Calculated properties

Crystal	Space group	Method	Result
orthorhombic cesium tetrachlorocuprate	Pnma	PBE+D3	cell volume V 916.2 Å³; number of formula units Z 4
tetragonal Al2 Ga1 N4 Y1	I4/mmm	MACE-MPA-0 (machine-learned potential)	unit cell volume 174.0 Å³; number of formula units Z 2